crystal; space group; theory; unit-cell volume [Å³]; number of formula units Z
GaAlP2; P-4m2, #115; PET-OMAD-S (machine-learned potential); 81.17; 1